Simulation summary

| formula | space group | functional | resistivity at 300 K of a square wire 8 nm wide in r2SCAN [μΩ cm] |
|---|---|---|---|
| Al4Be16Rh3Ru | R3m, No. 160 | r²SCAN | 61.2 |
| B4BeCTi3 | P-6m2, No. 187 | r²SCAN | 36.3 |
| Ba2Pt | R-3m, No. 166 | r²SCAN | 55.5 |